DFT results

compound, space group, method, remark, result
Ti3Tc2Al, P4/mmm, r2SCAN, -, net magnetic moment per formula unit 0.00 μB
ReW2Te4Se2, "P3m1, trigonal", LDA, doubtful, total spin moment 0.00 μB per formula unit
Fe2RuBiO6, "R3, rhombohedral", WC, another spin order may be lower, net magnetic moment 1.0 μB per formula unit
Ni4Pt4Co5, "I4/m, tetragonal", r2SCAN, -, net moment 14.36 μB per formula unit